| formula | symmetry | case | method | remark | result |
|---|---|---|---|---|---|
| Pb(OH)Cl | C2/m | - | r2SCAN+rVV10 | - | bulk over shear modulus 2.59; longitudinal sound speed 3.05 km/s; transverse sound speed 1.54 km/s; mean sound speed 1.73 km/s; Debye temperature 199 K; minimum lattice thermal conductivity 0.51 W/(m K) |
| La2IrPt3Al4 | P-4m2 | - | DFT-r2SCAN | - | volume 19.2 Å³ per atom |
| amorphous GeTeSe (atomic ratio Ge:Te:Se = 10:63:27) | - | - | r2SCAN with HSE06's shift | a learned potential made the glass; this method failed a lab check: Tauc gap, between like materials | calculated Tauc gap 0.688 eV |
| Zr2FePdBi2 | I-42d | electrons in the conduction band | r2SCAN + spin-orbit coupling | The undoped crystal's own electrons and holes change the coefficient by 10 μV/K or more up to 10¹⁸ per cm³ at 600 K and up to 10¹⁹ at 900 K, and the second set's often at heavier doping and lower temperature too. Those values hang on the gap, and on giving electrons and holes the same relaxation time. HSE06 gives these bands a gap of 1.00 eV | highest power factor over relaxation time (300 K) 7.5 ×10¹⁰ W/(m K² s); highest power factor over relaxation time (600 K) 27 ×10¹⁰ W/(m K² s); highest power factor over relaxation time (900 K) 47 ×10¹⁰ W/(m K² s) |